| crystal | symmetry | system | functional | remark | result |
|---|---|---|---|---|---|
| Sc2Mo3O12 | Pbcn | interstitial Sc | r²SCAN with HSE06 band edges | further charges may be stable | E_ZPL (hole capture, initial charge +2) 3.38 eV; relaxation energy E_rel (hole capture, initial charge +2) 1.25 eV; average phonon energy ⟨ħω⟩ for hole trapping at a defect of charge +2 80 meV; lower bound to the Huang-Rhys S factor for hole capture at a centre in charge state +2 15.6; classical barrier for nonradiative hole capture in charge state +2 0.90 eV; vertical emission energy for radiative hole capture by the +2 state 2.13 eV |
| W2ZnMgN4 | P-3m1 | - | DFT-r2SCAN | - | E_coh with spin-orbit coupling 5.37 eV atom⁻¹ |
| Ba2Si3O6(TeO3)2 | P213 | (110) surface | DFT-r2SCAN | perhaps lowered by a distortion | specific surface energy 0.76 J/m2 |
| ZnCuYP2 | P3m1 | at 300 K | DFT-r2SCAN | - | a-axis κph within one 100 nm crystallite 4.9 W/m·K; phonon thermal conductivity in the b direction inside one 100 nm grain 4.9 W/m·K; phonon thermal conductivity in the c direction inside one 100 nm grain 1.9 W/m·K |
| Al2Pd5U | I4/mmm | - | DFT-r2SCAN | the magnetic order is undecided | magnetization M 0.32 μB/atom |
| Sr2GeAsP | P2_1/m | - | r²SCAN+rVV10 | - | mean atomic volume 27.0 A^3/atom |
| Lu3Si5/Si(001), with segregated Li | - | - | DFT-r2SCAN | - | interfacial energy 0.79 J/m2 |
| VCrAl | C2/m | - | r²SCAN shifted to the HSE06 gap | - | calculated offset of the absorption onset above the band gap 0.16 eV; optical absorption edge at 10 μm⁻¹ (direct transitions only) 0.99 eV; coefficient of direct absorption for 589 nm light 55 per μm; ideal PCE at 0.5 μm absorber thickness (direct transitions only) 17.8 % |
| Hf3S3Se2Te | Cm | sheet, 1 layer | HSE06+D3 | - | cleavage energy 0.24 J/m2 |
| orthorhombic Bi2TeO6(110) grown on orthorhombic RuP2(010) | - | - | r²SCAN+rVV10 | - | work of separation per unit area 1.96 J/m2; smallest cross-interface atomic separation 1.51 Å; interfacial dipole energy -1.79 eV |
| Al2Pd3NiHf2 | P3m1 | - | DFT-r2SCAN | metallic, and in good metals electrons carry most of the heat | K/μ 2.76; longitudinal sound velocity 4.93 km s⁻¹; transverse elastic wave velocity vt 2.44 km s⁻¹; Debye sound velocity vD 2.74 km s⁻¹; θ_Debye 322 K; theoretical minimum κL 0.85 W/m·K |
| SnAgSc | P6_3mc | In(Sn) center, 1 in 12 | r²SCAN+SOC | - | electronic DOS in a window of about ±0.4 eV centered on the Fermi energy 0.232 states/eV per atom |